Computed values

NaGaSe2 [I-42d, No. 122]
functional: GGA-PBEsol
unit-cell volume: 417.1 Å³
number of atoms in the cell: 16
volume per atom: 26.07 Å³